1. Cd2 Ge1 N4 Si1 [I-4]: HSE06 hybrid DFT unit cell volume 197.3 Å³, number of atoms in the cell 16
2. B2 Ca1 S4 [Cccm]: r2SCAN meta-GGA unit cell volume (Z = 4) 504.0 Å³
3. Ba2BiCoO6 (barium bismuth cobalt oxide) [I4/mmm]: PBE+U unit cell volume 293.2 Å³, number of atoms in the cell 20
4. HfTa3Si2 (hafnium tantalum silicide) [Fmm2]: BEEF-vdW unit cell volume 401.6 Å³, number of formula units Z 4
5. Ta-Fe-Rh compound TaFe2Rh [I4/mmm]: DFT (PBEsol) unit cell volume (Z = 2) 106.5 Å³, volume per atom 13.31 Å³
6. CdCl2 (cadmium chloride) [P-4m2]: r2SCAN+rVV10 unit cell volume 82.07 Å³, number of atoms in the cell 3, volume per atom 27.36 Å³
7. Ge7 S2 Se2 Te3 [C2/m]: HSE06 hybrid DFT unit cell volume 662.6 Å³, number of atoms in the cell 28
8. HfNiSi2 (hafnium nickel silicide) [Pmn2_1]: DFT (PBEsol) unit cell volume 110.3 Å³, number of atoms in the cell 8
9. CaCoCO2 [P4/mmm]: CHGNet 0.3.0 (machine-learned potential) unit cell volume 52.97 Å³, number of atoms in the cell 5
10. MnCoNi2 [Pmmm]: DFT-LDA (remark: not the ground state; doubtful) unit cell volume (4 atoms) 40.30 Å³
11. PbCdSe2 [R3m]: rVV10 unit cell volume (hexagonal axes) 375.7 Å³, number of atoms in the cell 12, volume per atom 31.31 Å³
12. C1 Mo2 Si1 [P-6m2]: SevenNet-0 (machine-learned potential) unit cell volume (Z = 1) 51.79 Å³